When Ba2Pd5Au5 (Pmmm) is calculated with r²SCAN, the absorption of a small sphere in water (400 to 700 nm) is 16 μm²/μm³ and the absorption of a small sphere in water (700 to 1350 nm) is 4.2 μm²/μm³.

We ran r²SCAN on MoGe (P213) and found that its absorption of a small sphere in water (400 to 700 nm) is 9.0 μm²/μm³ and its absorption of a small sphere in water (700 to 1350 nm) is 7.3 μm²/μm³.

We ran r²SCAN on Sc2Hf3N4 (P-3m1) and found that its absorption of a small sphere in water (400 to 700 nm) is 27 μm²/μm³ and its absorption of a small sphere in water (700 to 1350 nm) is 8.6 μm²/μm³.

When CaPd8 (I4/mmm) is calculated with r²SCAN, the absorption of a small sphere in water (400 to 700 nm) is 21 μm²/μm³ and the absorption of a small sphere in water (700 to 1350 nm) is 4.4 μm²/μm³.

When Sb5Se5S2 (C2/m) is calculated with r²SCAN+rVV10, the absorption of a small sphere in water (400 to 700 nm) is 9.6 μm²/μm³ and the absorption of a small sphere in water (700 to 1350 nm) is 3.1 μm²/μm³.

We ran r²SCAN on CrFeNi2 (I-4m2) and found that its absorption of a small sphere in water (400 to 700 nm) is 9.3 μm²/μm³ and its absorption of a small sphere in water (700 to 1350 nm) is 2.9 μm²/μm³.

When Sr3PdGa3Ge2 (P-62m) is calculated with r²SCAN, the absorption of a small sphere in water (400 to 700 nm) is 17 μm²/μm³ and the absorption of a small sphere in water (700 to 1350 nm) is 4.7 μm²/μm³.

We ran r²SCAN+rVV10 on UBi (R-3m) and found that its absorption of a small sphere in water (400 to 700 nm) is 12 μm²/μm³ and its absorption of a small sphere in water (700 to 1350 nm) is 5.9 μm²/μm³.

When NbGa3 (I4/mmm) is calculated with r²SCAN, the absorption of a small sphere in water (400 to 700 nm) is 5.2 μm²/μm³ and the absorption of a small sphere in water (700 to 1350 nm) is 1.5 μm²/μm³.

We ran r²SCAN on Mg3IrZn2 (P2/m) and found that its absorption of a small sphere in water (400 to 700 nm) is 14 μm²/μm³ and its absorption of a small sphere in water (700 to 1350 nm) is 3.3 μm²/μm³.

We ran r²SCAN on Ca3Rh2Ge4 (C2/m) and found that its absorption of a small sphere in water (400 to 700 nm) is 18 μm²/μm³ and its absorption of a small sphere in water (700 to 1350 nm) is 6.7 μm²/μm³.

We ran r²SCAN+rVV10 on La6AsP2S3 (C2/m) and found that its absorption of a small sphere in water (400 to 700 nm) is 9.0 μm²/μm³ and its absorption of a small sphere in water (700 to 1350 nm) is 25 μm²/μm³.

We ran r²SCAN on TaIr4Al5 (P4/mmm) and found that its absorption of a small sphere in water (400 to 700 nm) is 16 μm²/μm³ and its absorption of a small sphere in water (700 to 1350 nm) is 4.8 μm²/μm³.

We ran r²SCAN on RhZnGa4 (I4/mcm) and found that its absorption of a small sphere in water (400 to 700 nm) is 14 μm²/μm³ and its absorption of a small sphere in water (700 to 1350 nm) is 4.3 μm²/μm³.

We ran r²SCAN on Ag2Au2Sn (P4/mbm) and found that its absorption of a small sphere in water (400 to 700 nm) is 19 μm²/μm³ and its absorption of a small sphere in water (700 to 1350 nm) is 1.9 μm²/μm³.

When Y2FeAuC (P4/mmm) is calculated with r²SCAN, the absorption of a small sphere in water (400 to 700 nm) is 19 μm²/μm³ and the absorption of a small sphere in water (700 to 1350 nm) is 8.5 μm²/μm³.

We ran r²SCAN+rVV10 on Na3Tl2NbSe6 (C2/m) and found that its absorption of a small sphere in water (400 to 700 nm) is 19 μm²/μm³ and its absorption of a small sphere in water (700 to 1350 nm) is 12 μm²/μm³.

When VAgSb (P4/nmm) is calculated with r²SCAN, the absorption of a small sphere in water (400 to 700 nm) is 13 μm²/μm³ and the absorption of a small sphere in water (700 to 1350 nm) is 5.2 μm²/μm³.

We ran r²SCAN+rVV10 on AsTe (I4/mmm) and found that its absorption of a small sphere in water (400 to 700 nm) is 10 μm²/μm³ and its absorption of a small sphere in water (700 to 1350 nm) is 2.0 μm²/μm³.

We ran r²SCAN on Pd9InSb2 (P4/mmm) and found that its absorption of a small sphere in water (400 to 700 nm) is 13 μm²/μm³ and its absorption of a small sphere in water (700 to 1350 nm) is 2.9 μm²/μm³.

We ran r²SCAN+rVV10 on BaBSe3 (C2/m) and found that its absorption of a small sphere in water (400 to 700 nm) is 17 μm²/μm³ and its absorption of a small sphere in water (700 to 1350 nm) is 1.9 μm²/μm³.

When Ca3Zn3Al8 (Immm) is calculated with r²SCAN, the absorption of a small sphere in water (400 to 700 nm) is 10 μm²/μm³ and the absorption of a small sphere in water (700 to 1350 nm) is 4.4 μm²/μm³.

We ran r²SCAN on Hf2MoIr (P4/mmm) and found that its absorption of a small sphere in water (400 to 700 nm) is 14 μm²/μm³ and its absorption of a small sphere in water (700 to 1350 nm) is 4.3 μm²/μm³.

When PdAsTe4 (P2/m) is calculated with r²SCAN+rVV10, the absorption of a small sphere in water (400 to 700 nm) is 12 μm²/μm³ and the absorption of a small sphere in water (700 to 1350 nm) is 4.0 μm²/μm³.

When Ca4Ir8P7 (P21/m) is calculated with r²SCAN, the absorption of a small sphere in water (400 to 700 nm) is 16 μm²/μm³ and the absorption of a small sphere in water (700 to 1350 nm) is 6.7 μm²/μm³.

We ran r²SCAN+rVV10 on BaPtBiAs (Cmcm) and found that its absorption of a small sphere in water (400 to 700 nm) is 18 μm²/μm³ and its absorption of a small sphere in water (700 to 1350 nm) is 7.5 μm²/μm³.

When Zr2Zn2C (R-3m) is calculated with r²SCAN, the absorption of a small sphere in water (400 to 700 nm) is 13 μm²/μm³ and the absorption of a small sphere in water (700 to 1350 nm) is 3.0 μm²/μm³.

When ordered YPt2Ge0.5Si1.5 (P-4m2) is calculated with r²SCAN, the absorption of a small sphere in water (400 to 700 nm) is 20 μm²/μm³ and the absorption of a small sphere in water (700 to 1350 nm) is 7.3 μm²/μm³.

We ran r²SCAN on MgHf2C (P63/mmc) and found that its absorption of a small sphere in water (400 to 700 nm) is 23 μm²/μm³ and its absorption of a small sphere in water (700 to 1350 nm) is 6.0 μm²/μm³.

When ScCr2B6 (P6/mmm) is calculated with r²SCAN, the absorption of a small sphere in water (400 to 700 nm) is 15 μm²/μm³ and the absorption of a small sphere in water (700 to 1350 nm) is 4.7 μm²/μm³.

When Ag5As (Cmmm) is calculated with r²SCAN, the absorption of a small sphere in water (400 to 700 nm) is 24 μm²/μm³ and the absorption of a small sphere in water (700 to 1350 nm) is 4.5 μm²/μm³.

We ran r²SCAN on BaAl2Si2 (I4/mmm) and found that its absorption of a small sphere in water (400 to 700 nm) is 13 μm²/μm³ and its absorption of a small sphere in water (700 to 1350 nm) is 4.4 μm²/μm³.